Calculated properties

Q: What does SevenNet-0 (machine-learned potential) give for Ba2CoCuO6 [P-3m1]?
A: The unit cell volume (Z = 1) is 139.9 Å³.

Task: estimate the DFT (PBE) result for columbite-type SnO2.
Answer: unit cell volume 148.0 Å³, number of formula units Z 4 and volume per atom 12.33 Å³

Task: estimate the DFT (PBEsol) result for hexagonal FeCo3Ni3 [P63/m].
Answer: unit cell volume 146.7 Å³ and number of formula units Z 2

Q: What does MACE-MPA-0 (machine-learned potential) give for orthorhombic CoNi4Al3Si2 [Amm2]?
A: The unit cell volume is 229.8 Å³ and the number of formula units Z is 2.

Task: estimate the DFT (r2SCAN) result for monoclinic Pd2ZnAl8 [C2/m].
Answer: unit cell volume 346.9 Å³, number of atoms in the cell 22 and volume per atom 15.77 Å³

Q: What does DFT (r2SCAN) give for monoclinic Pd5Te [C2/m]?
A: The unit cell volume is 389.5 Å³, the number of formula units Z is 4 and the volume per atom is 16.23 Å³.

Q: What does DFT (r2SCAN) give for Hf2TiO6 [P42/mnm]?
A: The unit cell volume (18 atoms) is 212.6 Å³.

Q: What does DFT (PBE) give for ZrSi5N8 [R-3m]?
A: The unit cell volume (hexagonal axes, 42 atoms) is 395.6 Å³ and the volume per atom is 9.419 Å³.

Q: What does SG4 give for tetragonal ordered MgS0.8Se0.2 [I4/mmm]?
A: The unit cell volume is 355.8 Å³, the number of atoms in the cell is 20 and the volume per atom is 17.79 Å³.

Q: What does DFT-LDA give for C49 TiSi2 [Cmcm]?
A: The unit cell volume is 164.2 Å³ and the number of atoms in the cell is 12.

Q: What does rev-vdW-DF2 give for tetragonal TlHSe [I4mm]?
A: The unit cell volume is 158.1 Å³ and the number of formula units Z is 2.

Task: estimate the SevenNet-0 (machine-learned potential) result for cubic In [Im-3m].
Answer: unit cell volume 55.68 Å³, number of atoms in the cell 2 and volume per atom 27.84 Å³

Q: What does DFT-LDA give for monoclinic Cu2GaBTe2Se2 [C2]?
A: The unit cell volume (16 atoms) is 337.4 Å³.

Task: estimate the DFT (PBEsol) result for orthorhombic MgIrZn [Amm2].
Answer: unit cell volume (12 atoms) 173.7 Å³ and volume per atom 14.47 Å³

Q: What does DFT (r2SCAN) give for rock-salt HfC?
A: The unit cell volume is 99.92 Å³ and the number of atoms in the cell is 8.

Q: What does DFT (PBEsol) give for tetragonal Cd2Ta3 [P4/mbm]?
A: The unit cell volume (Z = 2) is 185.4 Å³.

Q: What does DFT (PBEsol) give for orthorhombic RuIr3 [Pmmm]?
A: The unit cell volume (Z = 1) is 55.43 Å³.

Task: estimate the hybrid DFT (HSE06) result for orthorhombic Mn5Ga6 [Immm] (remark: doubtful: it relaxed to a cell whose proportions differ from the given one's by over 8%).
Answer: unit cell volume (22 atoms) 365.0 Å³

Task: estimate the DFT (r2SCAN) result for tetragonal Zr2AuNiCu2In2 [P-4m2].
Answer: unit cell volume 135.0 Å³, number of formula units Z 1 and volume per atom 16.87 Å³

Task: estimate the DFT (r2SCAN) result for tetragonal Pt4In [P4/m].
Answer: unit cell volume 320.2 Å³, number of formula units Z 4 and volume per atom 16.01 Å³

Q: What does EAM (force field) give for orthorhombic Co3Cu5 [Pmm2]?
A: The unit cell volume (Z = 1) is 93.23 Å³.

Task: estimate the hybrid DFT (HSE06) result for tetragonal MgCu2SiS4 [I-42m].
Answer: unit cell volume (Z = 2) 302.5 Å³ and volume per atom 18.90 Å³

Q: What does r²SCAN+D3(BJ) give for TaMo3Se2S4Te2 [Cm]?
A: The unit cell volume is 500.8 Å³ and the number of formula units Z is 2.

Q: What does PET-OMat-S (machine-learned potential) give for orthorhombic SiPt [Pmma] (remark: doubtful: it relaxed to a cell whose proportions differ from the given one's by over 8%)?
A: The unit cell volume (Z = 2) is 60.17 Å³.

Task: estimate the SevenNet-l3i5 (machine-learned potential) result for cubic GeFe2O4 [Fd-3m].
Answer: unit cell volume 621.1 Å³ and number of formula units Z 8

Task: estimate the DFT (PBE) result for tetragonal Sr2HgSn [I4/mmm].
Answer: unit cell volume (8 atoms) 265.9 Å³ and volume per atom 33.24 Å³

Q: What does SevenNet-l3i5 (machine-learned potential) give for LaTiNbO6 [P-31c]?
A: The unit cell volume (18 atoms) is 249.4 Å³ and the volume per atom is 13.85 Å³.

Task: estimate the r²SCAN+U result for CeCr(PO4)2 [P-3].
Answer: unit cell volume (12 atoms) 142.1 Å³

Task: estimate the DFT (r2SCAN) result for tetragonal Au3Cd4 [I4/mmm].
Answer: unit cell volume 273.2 Å³ and number of atoms in the cell 14

Q: What does SevenNet-0 (machine-learned potential) give for alpha-NaVO3 [C2/c]?
A: The unit cell volume is 601.4 Å³ and the number of formula units Z is 8.

Q: What does DFT (r2SCAN) give for rhombohedral SrMgSn2O6 [R-3]?
A: The unit cell volume (hexagonal axes) is 778.8 Å³ and the number of formula units Z is 6.

Q: What does HSE12s give for SrNiO3 [Pm-3m] (remark: doubtful)?
A: The unit cell volume is 56.00 Å³, the number of atoms in the cell is 5 and the volume per atom is 11.20 Å³.